- Cu13Ge2 (space group P-1): GGA-PBEsol ΔE_f 0.0 eV atom⁻¹
- antimony sulfobromide (SbSBr) (space group Pnma): r²SCAN ΔE_f -0.5 eV atom⁻¹